r²SCAN+U gives schafarzikite-type MnSb<sub>2</sub>O<sub>4</sub> (at 300 K) a percentage ratio of third-order to harmonic forces under classical thermal sampling of 17, a 4ph percentage of the scattering rate of heat-carrying modes of 20 and a coherence contribution to lattice thermal conductivity in percent of 13.
DFT (r2SCAN) gives Mg3IrO6 in R-3 (at 600 K) a percentage ratio of third-order to harmonic forces under classical thermal sampling of 22, a 4ph percentage of the scattering rate of heat-carrying modes of 9 and a coherence contribution to lattice thermal conductivity in percent of 28.
r²SCAN+rVV10 gives tin tetrafluoride (SnF<sub>4</sub>) in I4/mmm, no. 139 (at 300 K) a percentage ratio of third-order to harmonic forces under classical thermal sampling of 18, a 4ph percentage of the scattering rate of heat-carrying modes of 15 and a coherence contribution to lattice thermal conductivity in percent of 6.
DFT (r2SCAN) gives half-Heusler ScPdSb in F-43m (at 600 K) a percentage ratio of third-order to harmonic forces under classical thermal sampling of 23, a 4ph percentage of the scattering rate of heat-carrying modes of 10 and a coherence contribution to lattice thermal conductivity in percent of 1.
DFT (r2SCAN) gives Nd<sub>2</sub>AlO<sub>3</sub>N in I4mm, no. 107 (at 600 K) a percentage ratio of third-order to harmonic forces under classical thermal sampling of 15, a 4ph percentage of the scattering rate of heat-carrying modes of 15 and a coherence contribution to lattice thermal conductivity in percent of 15.
r²SCAN+rVV10 predicts that samarium tribromide (SmBr<sub>3</sub>) in Cmcm, no. 63 (at 600 K) has a percentage ratio of third-order to harmonic forces under classical thermal sampling of 25, a 4ph percentage of the scattering rate of heat-carrying modes of 13 and a coherence contribution to lattice thermal conductivity in percent of 13.
r²SCAN+U predicts that Ca<sub>5</sub>Cr<sub>3</sub>O<sub>12</sub>Cl in P6<sub>3</sub>, no. 173 (at 300 K) has a percentage ratio of third-order to harmonic forces under classical thermal sampling of 18, a 4ph percentage of the scattering rate of heat-carrying modes of 17 and a coherence contribution to lattice thermal conductivity in percent of 48.
DFT (r2SCAN) gives ditantalum silicide (Ta<sub>2</sub>Si) in I4/mcm, no. 140 (at 300 K) a percentage ratio of third-order to harmonic forces under classical thermal sampling of 11, a 4ph percentage of the scattering rate of heat-carrying modes of 20 and a coherence contribution to lattice thermal conductivity in percent of 0.00.
r²SCAN+U predicts that cobalt hydroxybromide (Co<sub>2</sub>(OH)<sub>3</sub>Br) in C2/m, no. 12 (at 300 K) has a percentage ratio of third-order to harmonic forces under classical thermal sampling of 19.
r²SCAN+rVV10 gives Ba<sub>2</sub>ZnSbN in P2<sub>1</sub>/m, no. 11 (at 300 K) a percentage ratio of third-order to harmonic forces under classical thermal sampling of 21, a 4ph percentage of the scattering rate of heat-carrying modes of 10 and a coherence contribution to lattice thermal conductivity in percent of 5.
r²SCAN+U predicts that CuMgCoO<sub>4</sub> in Imma, no. 74 (at 600 K) has a percentage ratio of third-order to harmonic forces under classical thermal sampling of 22, a 4ph percentage of the scattering rate of heat-carrying modes of 5 and a coherence contribution to lattice thermal conductivity in percent of 3.
DFT (r2SCAN) predicts that BeIn<sub>2</sub>S<sub>4</sub> in I-42m, no. 121 (at 600 K) has a percentage ratio of third-order to harmonic forces under classical thermal sampling of 25, a 4ph percentage of the scattering rate of heat-carrying modes of 15 and a coherence contribution to lattice thermal conductivity in percent of 2.